Calculated properties

In2Ga2S5Se (C2), -1.5% uniaxial strain along [100]; HSE; lowest zone-center optical phonon frequency (negative if imaginary) 57.45 cm⁻¹
In<sub>4</sub>PAs<sub>2</sub>Sb (#160); r²SCAN; lowest zone-center optical phonon frequency (negative if imaginary) 31.79 cm⁻¹; average κ<sub>L</sub> at 300 K 12.87 W/(m·K); lattice thermal conductivity κ<sub>⊥</sub> (normal to c) at 300 K 14.14 W/(m·K); mean phonon thermal conductivity κ<sub>ph</sub> at 300 K, excluding phonon-isotope scattering 12.91 W/(m·K)
TiHfZn<sub>4</sub> (#216); GGA-PBEsol; lowest zone-center optical phonon frequency (negative if imaginary) 101.0 cm⁻¹
Cd<sub>7</sub>HgS<sub>8</sub> (#156); PET-MAD-S 1.6 (machine-learned potential); lowest zone-center optical phonon frequency (negative if imaginary) 16.58 cm⁻¹; average κ<sub>L</sub> at 300 K 3.517 W/(m·K); lattice thermal conductivity κ<sub>⊥</sub> (normal to c) at 300 K 4.234 W/(m·K); c-axis phonon thermal conductivity κ<sub>ph</sub> at T = 300 K 2.081 W/(m·K); mean phonon thermal conductivity κ<sub>ph</sub> at 300 K, excluding phonon-isotope scattering 3.615 W/(m·K)
CaScMn<sub>2</sub>Ge<sub>2</sub> (#164); MACE-MPA-0 (machine-learned potential); lowest zone-center optical phonon frequency (negative if imaginary) 90.91 cm⁻¹
ruthenium monosilicide (#62); r²SCAN; lowest zone-center optical phonon frequency (negative if imaginary) 131.8 cm⁻¹
Pt<sub>7</sub>Ni<sub>2</sub> (#162), at 7.5 GPa; r²SCAN; lowest zone-center optical phonon frequency (negative if imaginary) 67.19 cm⁻¹
Hf2ZrS3Se3 (P3m1), at 0.5 GPa; HSE06+D3; lowest zone-center optical phonon frequency (negative if imaginary) 15.79 cm⁻¹